Compound  Symmetry  Method  Result  experiment
TaSCl$_3$  Pc  HSE06  theoretical least direct gap 3.16 eV  -
TaTeBr$_3$  P2/c  HSE06  theoretical least direct gap 1.79 eV  -
BaHg2O2  C2/m  r2SCAN  theoretical least direct gap 2.36 eV  -
zinc silicon diphosphide  P$\bar{4}$m2  HSE06  theoretical least direct gap 1.46 eV  ZnSiP2 (I-42d): smallest direct gap 2.96 eV (300 K, electroreflectance)
B4SeS3  Pm  HSE06  theoretical least direct gap 3.03 eV  -
Rb$_2$NaTaS$_4$  Fddd  HSE06  theoretical least direct gap 3.80 eV  -
SrPdO2  P4/mmm  HSE06  theoretical least direct gap 1.74 eV  -
Ba$_3$BeO$_3$Te  P6$_3$/mmc  HSE06  theoretical least direct gap 4.02 eV  -
CsCoCl4  I41/a  r²SCAN+U  theoretical least direct gap 1.51 eV  -
dipotassium monoxide  P4$_2$/mnm  HSE06  theoretical least direct gap 1.87 eV  -
MgIn2F4  I4/mmm  HSE06  theoretical least direct gap 3.43 eV  -
NaTlBr2  I41/amd  HSE06  theoretical least direct gap 3.41 eV  -
NaGd2F7  C2/m  PBE  theoretical least direct gap 4.19 eV  -
Na$_4$SrP$_2$  R$\bar{3}$m  HSE06  theoretical least direct gap 1.57 eV  -
NaTiO(BO$_3$)  P$\bar{6}$c2  HSE06  theoretical least direct gap 4.59 eV  -
VO  Amm2  r²SCAN+U+rVV10  theoretical least direct gap 2.10 eV  -
PdHfF6  R-3  r2SCAN  theoretical least direct gap 2.64 eV  -
YHfNbO6  Pc  HSE06  theoretical least direct gap 4.99 eV  -
C$_7$Cl$_5$F$_3$  Cm  r²SCAN+rVV10  theoretical least direct gap 3.43 eV  -
mercury(I) tungstate  C2/c  HSE06  theoretical least direct gap 2.94 eV  -
Cs$_5$PtAu$_3$  Aea2  HSE06  theoretical least direct gap 1.95 eV  -
CrWO$_3$F$_3$  R3  r2SCAN  theoretical least direct gap 2.46 eV  -
Cs$_2$Pt$_3$O$_4$  Fmmm  HSE06  theoretical least direct gap 2.90 eV; density 7.99 g/cm³  -
Ca$_2$BeF$_6$  C2/c  HSE06  theoretical least direct gap 10.07 eV  -